Calculated properties

## ScYGeSe in #160
r²SCAN results
reflectance (450 nm): 36 %
reflectance (550 nm): 36 %
reflectance (633 nm): 41 %
reflectance (650 nm): 42 %

## CrP in #194
r²SCAN results
reflectance (450 nm): 39 %
reflectance (550 nm): 43 %
reflectance (633 nm): 43 %
reflectance (650 nm): 43 %

## antiperovskite InLa3C
r²SCAN results
reflectance (450 nm): 46 %
reflectance (550 nm): 49 %
reflectance (633 nm): 54 %
reflectance (650 nm): 54 %

## Zn3Pd5 in #55
r²SCAN results
reflectance (450 nm): 57 %
reflectance (550 nm): 60 %
reflectance (633 nm): 63 %
reflectance (650 nm): 64 %

## Ba2Zn4Sn3Ge in P-4m2
r²SCAN results
reflectance (450 nm): 56 %
reflectance (550 nm): 55 %
reflectance (633 nm): 51 %
reflectance (650 nm): 51 %

## SnMoHf in #107
r²SCAN results
reflectance (450 nm): 54 %
reflectance (550 nm): 54 %
reflectance (633 nm): 55 %
reflectance (650 nm): 54 %

## Au8Pd2Y in #12
r²SCAN results
reflectance (450 nm): 49 %
reflectance (550 nm): 55 %
reflectance (633 nm): 60 %
reflectance (650 nm): 60 %

## SrAgInSn2 in I-4m2
r²SCAN results
reflectance (450 nm): 55 %
reflectance (550 nm): 60 %
reflectance (633 nm): 58 %
reflectance (650 nm): 56 %

## Zn2CaSr in #26
r²SCAN results
reflectance (450 nm): 60 %
reflectance (550 nm): 69 %
reflectance (633 nm): 71 %
reflectance (650 nm): 72 %

## AuYbSb in #186
r²SCAN results
reflectance (450 nm): 54 %
reflectance (550 nm): 47 %
reflectance (633 nm): 43 %
reflectance (650 nm): 43 %

## EuRu2Si2 in I4/mmm
r²SCAN results
reflectance (450 nm): 42 %
reflectance (550 nm): 45 %
reflectance (633 nm): 45 %
reflectance (650 nm): 45 %

## Ca2AgIn5 in Cmcm
r²SCAN results
reflectance (450 nm): 67 %
reflectance (550 nm): 64 %
reflectance (633 nm): 66 %
reflectance (650 nm): 66 %

## InZn in #221
r²SCAN results
reflectance (450 nm): 97 %
reflectance (550 nm): 97 %
reflectance (633 nm): 97 %
reflectance (650 nm): 97 %

## PdNi2Zr in #123
r²SCAN results
reflectance (450 nm): 62 %
reflectance (550 nm): 66 %
reflectance (633 nm): 65 %
reflectance (650 nm): 64 %

## In3Sc2Ca in #123
r²SCAN results
reflectance (450 nm): 53 %
reflectance (550 nm): 58 %
reflectance (633 nm): 56 %
reflectance (650 nm): 55 %

## Sc4BaO6 in #63
r²SCAN results
reflectance (450 nm): 5 %
reflectance (550 nm): 12 %
reflectance (633 nm): 26 %
reflectance (650 nm): 30 %

## AuPt2Te3 in #164
r²SCAN results
reflectance (450 nm): 62 %
reflectance (550 nm): 61 %
reflectance (633 nm): 63 %
reflectance (650 nm): 63 %

## Mg3Ni9C2P in P-3m1
r²SCAN results
reflectance (450 nm): 39 %
reflectance (550 nm): 50 %
reflectance (633 nm): 57 %
reflectance (650 nm): 57 %

## CoN2Se2 in #12
r²SCAN+rVV10 results
reflectance (450 nm): 39 %
reflectance (550 nm): 39 %
reflectance (633 nm): 38 %
reflectance (650 nm): 39 %

## Bi2In8Au in #12
r²SCAN results
reflectance (450 nm): 74 %
reflectance (550 nm): 74 %
reflectance (633 nm): 76 %
reflectance (650 nm): 76 %

## La4Rh3Zn in Pmm2
r²SCAN results
reflectance (450 nm): 52 %
reflectance (550 nm): 54 %
reflectance (633 nm): 55 %
reflectance (650 nm): 55 %

## Ti4CuN3 in #194
r²SCAN results
reflectance (450 nm): 54 %
reflectance (550 nm): 61 %
reflectance (633 nm): 63 %
reflectance (650 nm): 60 %

## AlPtSc2 in #123
r²SCAN results
reflectance (450 nm): 47 %
reflectance (550 nm): 51 %
reflectance (633 nm): 55 %
reflectance (650 nm): 56 %

## Pd2Ba2As in #12
r²SCAN+rVV10 results
reflectance (450 nm): 40 %
reflectance (550 nm): 41 %
reflectance (633 nm): 39 %
reflectance (650 nm): 39 %

## Al4IrCo2 in #166
r²SCAN results
reflectance (450 nm): 41 %
reflectance (550 nm): 46 %
reflectance (633 nm): 49 %
reflectance (650 nm): 51 %

## MoHf2B6 in #191
r²SCAN results
reflectance (450 nm): 44 %
reflectance (550 nm): 44 %
reflectance (633 nm): 52 %
reflectance (650 nm): 54 %

## BiAu5Ca6 in #65
r²SCAN results
reflectance (450 nm): 49 %
reflectance (550 nm): 60 %
reflectance (633 nm): 64 %
reflectance (650 nm): 65 %

## RhTaSi in #62
r²SCAN results
reflectance (450 nm): 49 %
reflectance (550 nm): 55 %
reflectance (633 nm): 57 %
reflectance (650 nm): 57 %

## Rh4ScLa2P3 in #115
r²SCAN results
reflectance (450 nm): 49 %
reflectance (550 nm): 44 %
reflectance (633 nm): 43 %
reflectance (650 nm): 43 %

## MgYLa in #63
r²SCAN results
reflectance (450 nm): 62 %
reflectance (550 nm): 61 %
reflectance (633 nm): 62 %
reflectance (650 nm): 62 %

## Sc2GaTe in Cmcm
r²SCAN results
reflectance (450 nm): 32 %
reflectance (550 nm): 36 %
reflectance (633 nm): 40 %
reflectance (650 nm): 41 %

## Cu2AuSnSe4 in I-42m
r²SCAN results
reflectance (450 nm): 24 %
reflectance (550 nm): 22 %
reflectance (633 nm): 24 %
reflectance (650 nm): 26 %